First-principles data

| Compound | Space group | Theory | Remark | Lowest optical-branch frequency at the BZ center (negative for an imaginary mode) [cm⁻¹] |
|---|---|---|---|---|
| InAuSb$_{2}$ | Pmm2 | r2SCAN | doubtful: the cells may differ in a second way, such as a distortion that only some of them made, so their differences needn't come from the stated change | 49.03 |